WC run on tetragonal Au2BiIn in P4/mmm, -2.25% strain applied along the [100] axis (remark: doubtful) finished: Fermi velocity averaged over the Fermi surface = 9.779 10⁵ m/s
DFT (PBEsol) run on hexagonal HfN in P63/mmc (remark: doubtful) finished: Fermi velocity averaged over the Fermi surface = 5.080 10⁵ m/s